Task: estimate the r2SCAN result for tetragonal LaNbSiH (space group P4/nmm).
Answer: unit cell volume (Z = 2) 146.4 Å³